First-principles data

Cs2Te4O9 (space group #122)
functional: HSE06
net magnetic moment μ: 0.00 μB/atom

ScVF7 (space group #63)
functional: r2SCAN+U
main component V_zz of the EFG tensor at Sc: -2.53 ×10²¹ V/m²
η of the EFG at Sc: 0.36
magnitude of C_Q(Sc): 13.5 MHz
maximum scandium nuclear quadrupole resonance (NQR) frequency: 2.84 MHz
main component V_zz of the EFG tensor at V: 4.77 ×10²¹ V/m²
η of the EFG at V: 0.01

Nb8V (space group #139)
functional: r2SCAN
Nb 4d projected DOS at the Fermi level (states/eV per Nb atom): 1.05
V 3d projected DOS at the Fermi level (states/eV per V atom): 1.06

Hg2SiTe4 (space group #82)
functional: r2SCAN+rVV10 shifted to the HSE06 gap
calculated offset of the absorption onset above the band gap: 0.12 eV
optical absorption edge at 10 μm⁻¹ (direct transitions only): 2.13 eV
α_dir(589 nm): 9.2 per μm
theoretical maximum power conversion efficiency of a 0.5 μm thick solar cell from direct absorption: 29.1 %

ScSeS (space group #2)
functional: r2SCAN
K/G: 1.75
longitudinal sound velocity: 4.99 km s⁻¹
shear-wave speed c_s: 2.84 km s⁻¹
average speed of sound: 3.16 km s⁻¹
Debye temperature (Θ_D): 339 K
lower limit of lattice thermal conductivity: 0.77 W m⁻¹ K⁻¹

CoNi3 (space group #139)
functional: r2SCAN
net magnetic moment μ: 1.01 μB/atom
experimental value: Co0.25Ni0.75 (alloy, Fm-3m): saturation moment per atom = 0.89 μB

Au3AlO4 (space group #65)
functional: r2SCAN
remark: with spin-orbit coupling
signed distance to the hull of all other phases (positive above): 112 meV atom⁻¹

K5LiO2S (space group #123)
functional: r2SCAN+rVV10
in-plane electron effective mass m*_ab: 0.56 mₑ
effective mass of electrons along the crystallographic c axis: 0.49 mₑ

W6PCl17 (space group #5)
functional: r2SCAN+U+rVV10 and PBEsol+U
maximum thickness-shear-mode (TSM) coupling coefficient k²: 1.4 %
highest transverse thin-film piezoelectric coefficient e_31,f: 0.06 C/m2
maximum energy harvesting figure of merit: 0.05 GPa

V6AlAs (space group #200)
functional: r2SCAN
remark: metallic, and in good metals electrons carry most of the heat
K/G: 2.90
longitudinal sound velocity: 6.55 km s⁻¹
shear-wave speed c_s: 3.18 km s⁻¹
average speed of sound: 3.58 km s⁻¹
Debye temperature (Θ_D): 449 K
lower limit of lattice thermal conductivity: 1.3 W m⁻¹ K⁻¹

Ba4CaF10 (space group #87)
functional: r2SCAN
shear modulus: 26.3 GPa
Young's modulus of elasticity: 69.6 GPa
Poisson's ratio: 0.32
crystallographic density D_x: 4.68 g/cc
inverse volume compressibility: 64.8 GPa
A_U: 0.02

LaYRu (space group #189)
functional: r2SCAN
mean atoms-in-molecules (AIM) basin volume for La: 24.8 Å^3
mean atoms-in-molecules (AIM) basin volume for Y: 17.9 Å^3
mean atoms-in-molecules (AIM) basin volume for Ru: 33.9 Å^3

F-43m BeSe(110) on P2/c GdTaO4(001)
functional: r2SCAN+rVV10 with HSE06 band edges
remark: 4f levels left out
valence band discontinuity ΔE_v (positive if higher in BeSe): 2.53 eV
conduction band discontinuity ΔE_c (positive if higher in BeSe): 0.262 eV

Cr2AlC MAX phase (space group P63/mmc)
functional: PBEsol
shear modulus: 147 GPa
Young's modulus of elasticity: 355 GPa
experimental value: shear modulus = 116 GPa (sample of density 5.1 g/cm3), Young's modulus = 288 GPa (sample of density 5.1 g/cm3)

DySCl (space group #14)
functional: r2SCAN
effective electron mass at 8° to the c direction: 0.68 mₑ
electron effective mass at 8° from the normal to the bc plane: 1.7 mₑ
m_e*[010]: 3.7 mₑ

BaRh2Si9 (space group #15), electrons
functional: r2SCAN with spin–orbit coupling
remark: The undoped crystal's own electrons and holes change the coefficient by 10 μV/K or more up to 10¹⁹ per cm³ at 300 K, up to 10²⁰ at 600 K and up to 10²⁰ at 900 K, and the second set's often at heavier doping and lower temperature too. Those values, of which some even have their sign reversed, hang on the gap, and on giving electrons and holes the same relaxation time. HSE06 gives these bands a gap of 0.33 eV
Seebeck coefficient at 900 K and a carrier concentration of 1e+18 cm⁻³: 62 μV/K
Seebeck coefficient at 900 K and a carrier concentration of 1e+19 cm⁻³: 51 μV/K
Seebeck coefficient at 900 K and a carrier concentration of 1e+20 cm⁻³: -50 μV/K
Seebeck coefficient at 900 K and a carrier concentration of 1e+21 cm⁻³: -74 μV/K